Calculated properties

At the GGA-PBEsol level, hexagonal MoNi (P-6m2) shows a cell volume V of 25.97 Å³ and a number of formula units Z of 1. At the GGA-PBEsol level, tetragonal Y2AuO2 (I4/mmm) shows a cell volume V (Z = 2) of 173.1 Å³. According to r²SCAN+rVV10, Sr4BeSb2Te2 (P42/mmc) has a cell volume V (Z = 2) of 596.0 Å³. At the r²SCAN level, hexagonal CaYPd4Al2 (P-6m2) shows a cell volume V of 152.6 Å³ and a number of atoms in the cell of 8. At the PET-OMat-S+D3(BJ) (machine-learned potential) level, trigonal GeSSe (P3m1) shows a cell volume V (Z = 1) of 63.88 Å³. According to optB88-vdW, hexagonal ZrSe2 (P63mc) has a cell volume V of 157.1 Å³ and a number of atoms in the cell of 6. According to r²SCAN, monoclinic Ga3SiCN3 (Pm) has a cell volume V of 89.68 Å³ and a number of formula units Z of 1. At the GGA-PBEsol level, cubic Li2PdCu (Fm-3m) shows a cell volume V of 195.8 Å³, a number of formula units Z of 4 and a volume per atom of 12.24 Å³. At the GGA-PBEsol level, hexagonal Zr6WSb2 (P-62m) shows a cell volume V (Z = 1) of 192.8 Å³. At the r²SCAN level, tetragonal LuYZr2N4 (P4/mmm) shows a cell volume V of 102.9 Å³ and a number of atoms in the cell of 8. According to r²SCAN+rVV10, trigonal Na2ThSb2 (P-3m1) has a cell volume V of 156.5 Å³ and a number of atoms in the cell of 5. According to HSE06+D3, Cu2InAlSe4 (I-4) has a cell volume V of 357.1 Å³, a number of atoms in the cell of 16 and a volume per atom of 22.32 Å³. At the r²SCAN+D3(BJ) level, orthorhombic La2Al3Si (Pmm2) shows a cell volume V of 143.9 Å³ and a number of formula units Z of 1. At the MS2 level, Ba3SeTe2 (P-3m1) shows a cell volume V (6 atoms) of 247.2 Å³. According to MACE-MPA-0 (machine-learned potential), rhombohedral Li2InBiBr6 (R-3) has a cell volume V (hexagonal axes, Z = 3) of 1033 Å³. At the GGA-PBE level, trigonal PbAs2O6 (P-31m) shows a cell volume V (9 atoms) of 119.2 Å³. According to MS2, trigonal Ni2In3 (P-3m1) has a cell volume V (Z = 1) of 86.29 Å³ and a volume per atom of 17.26 Å³. According to r²SCAN+U, monoclinic Ni2UO2(PO4)2 (C2/m) has a cell volume V (30 atoms) of 374.1 Å³. At the TM level, tetragonal Ir10NiAg (I4/mmm) shows a cell volume V of 336.5 Å³, a number of formula units Z of 2 and a volume per atom of 14.02 Å³. According to GGA-PBEsol, HfTaAl2 (Cmmm) has a cell volume V of 137.9 Å³ and a number of formula units Z of 2. According to HSE06, monoclinic Al4BNPAs3 (Cm) has a cell volume V (20 atoms) of 358.0 Å³ and a volume per atom of 17.90 Å³. According to r²SCAN, NaH (Fm-3m) has a cell volume V (8 atoms) of 109.8 Å³. According to vdW-DF-cx, trigonal In5GaP5As (P3m1) has a cell volume V (12 atoms) of 308.3 Å³. According to GGA-PBEsol, monoclinic CuAlW2O8 (C2/c) has a cell volume V of 496.9 Å³ and a number of formula units Z of 4.